Calculated properties

## Sc4CoRu2Sn in R-3m
r²SCAN results
volume of the unit cell (hexagonal axes): 422.2 Å³
number of atoms in the cell: 24

## Na2ZnGe2Se6 in I4/mcm, tetragonal
revTPSS results
volume of the unit cell: 1147 Å³
number of atoms in the cell: 44
volume per atom: 26.07 Å³

## K2TiBr6 in I4/m, tetragonal
r²SCAN results
volume of the unit cell: 565.8 Å³
number of atoms in the cell: 18

## NbMoW in Imma, orthorhombic
HSE results
volume of the unit cell (12 atoms): 205.0 Å³

## NdAl2Ge2 in P-3m1, trigonal
SevenNet-l3i5 (machine-learned potential) results
volume of the unit cell (5 atoms): 110.5 Å³

## Sr2HfZrO6 in P4/m
SevenNet-0 (machine-learned potential) results
volume of the unit cell: 141.9 Å³
number of formula units Z: 1
volume per atom: 14.19 Å³

## YOI in R-3m, rhombohedral
rVV10 results
volume of the unit cell (hexagonal axes, 18 atoms): 430.1 Å³

## TiCu2Al in Fm-3m
GGA-PBEsol results
volume of the unit cell (Z = 4): 211.8 Å³

## MoMnSi in Cmcm, orthorhombic
r²SCAN results
volume of the unit cell (24 atoms): 305.5 Å³

## Cr6C3N in R3, rhombohedral
r²SCAN results
volume of the unit cell (hexagonal axes): 293.1 Å³
number of atoms in the cell: 30
volume per atom: 9.770 Å³

## VNi2Ga3 in P4/mmm
r²SCAN results
volume of the unit cell: 75.19 Å³
number of atoms in the cell: 6
volume per atom: 12.53 Å³

## PbSiO3 in Pm-3m, cubic
GGA-PBEsol results
volume of the unit cell (Z = 1): 50.85 Å³

## BaMg2RuGa in P4/mmm, tetragonal
r²SCAN results
volume of the unit cell: 126.5 Å³
number of atoms in the cell: 5

## Hf4CN3 in Amm2, orthorhombic
GGA-PBEsol results
volume of the unit cell (Z = 2): 191.8 Å³
volume per atom: 11.99 Å³

## AlGaB2N4 in Amm2, orthorhombic
MACE-MPA-0 (machine-learned potential) results
volume of the unit cell: 133.2 Å³
number of atoms in the cell: 16
volume per atom: 8.327 Å³

## AlSiCN in P3m1, trigonal
r2SCAN+U results
volume of the unit cell (Z = 1): 41.56 Å³

## Ni3RuSi8 in Pm-3m, cubic
PET-OMat-S (machine-learned potential) results
volume of the unit cell (Z = 1): 165.1 Å³

## PtNi4 in I4/m, tetragonal
r²SCAN results
volume of the unit cell: 116.2 Å³
number of atoms in the cell: 10

## tetragonal CsPb2Br5
revPBE results
volume of the unit cell (32 atoms): 1324 Å³

## Ba2Zn4Al3Sn in P-4m2
r²SCAN results
volume of the unit cell (Z = 1): 232.1 Å³

## WCoPtNi in Pmmm
GGA-PBE results
volume of the unit cell: 52.57 Å³
number of atoms in the cell: 4

## ZrTiN2 in Pmmn
DFT-LDA results
volume of the unit cell: 83.84 Å³
number of formula units Z: 2

## Rb2NbSeBr3Cl2 in Fmm2
PET-MAD-S 1.6 (machine-learned potential) results
volume of the unit cell (36 atoms): 1128 Å³

## CoNiAl2 in Pmc2_1, orthorhombic
PET-OMat-S (machine-learned potential) results
volume of the unit cell: 97.36 Å³
number of formula units Z: 2